First-principles data

ordered Sn$_{0.4}$Ge$_{0.6}$S$_{0.4}$Se$_{0.6}$ (#8), Ge$_\text{Se}^{×}$ defect (site 3 of 3), simulation box of 30 atoms / HSE / theoretical E$_{gap}$ (HOMO-LUMO): 0.000 eV
TiS$_2$I$_2$, Cl$_\text{S}$ defect (site 1 of 2) in a sheet, 1 out of 12 / optPBE-vdW / theoretical E$_{gap}$ (HOMO-LUMO): 0.323 eV
ThRu$_4$P$_{12}$ (#204), As$_\text{P}$ defect, 1 out of 24 / HSE12s / theoretical E$_{gap}$ (HOMO-LUMO): 0.149 eV
CsMnF$_4$ (#85), V$_\text{F}^{×}$ defect (3-fold site), simulation box of 24 atoms / r²SCAN / theoretical E$_{gap}$ (HOMO-LUMO): 0.441 eV
In$_4$GaB$_2$As$_7$ (#44) / r²SCAN / theoretical E$_{gap}$ (HOMO-LUMO): 0.080 eV
In7GaPAs7 (P1), neutral As vacancy (site 2 of 7), 32-atom cell / r2SCAN+rVV10 / theoretical E$_{gap}$ (HOMO-LUMO): 0.000 eV
VP$_2$O$_7$ (#4), Nb$_\text{V}$ defect, 1 out of 4 / HSE / theoretical E$_{gap}$ (HOMO-LUMO): 1.682 eV / net spin magnetic moment per cell: 4 μ_B / maximum site-projected spin moment: 1.662 μ_B
In2Ga2As3Sb (Fmm2), Sn substituting for Sb, 1 in 4 / HSE / theoretical E$_{gap}$ (HOMO-LUMO): 0.000 eV
ordered GeSb$_2$S$_{0.5}$Te$_{3.5}$ (#8), V$_\text{Te}^{×}$ defect (site 4 of 7), simulation box of 42 atoms / HSE / theoretical E$_{gap}$ (HOMO-LUMO): 0.024 eV
Sn$_3$Si$_4$Ge$_7$ (#44), V$_\text{Sn}^{×}$ defect (site 3 of 3), simulation box of 28 atoms / HSE / theoretical E$_{gap}$ (HOMO-LUMO): 0.000 eV
SrV$_2$P$_4$O$_{14}$ (#2), N$_\text{P}$ defect (site 1 of 2), 1 out of 8 / HISS / theoretical E$_{gap}$ (HOMO-LUMO): 2.848 eV / net spin magnetic moment per cell: 8 μ_B / maximum site-projected spin moment: 1.646 μ_B
cubic perovskite RbUO3, K substituting for Rb, 1 in 8 / LDA+U / theoretical E$_{gap}$ (HOMO-LUMO): 2.876 eV